* Mg3BiSb5 (I212121, orthorhombic), temperature: 900, bands: hse06, doping: 19: Boltzmann transport at a constant relaxation time (r2SCAN's bands fitted to HSE06's, with spin-orbit coupling) Seebeck coefficient at 900 K and a hole concentration of 10¹⁹ cm⁻³ in the constant relaxation time approximation 491 μV K⁻¹, conductivity effective mass m*c for 10¹⁹ cm⁻³ p-type doping at 900 K 0.82 m_0, Fermi surface complexity factor at a hole concentration of 10¹⁹ cm⁻³ and 900 K 2.5, peak thermoelectric power factor (PF) for holes at 900 K with a constant relaxation time of 10 fs 39.7 μW/(cm K²), maximum p-type power factor along the best axis at 900 K (τ = 10 fs) 48.9 μW/(cm K²), p-type power factor anisotropy at 900 K (best-axis peak over worst-axis value at the same doping) 1.8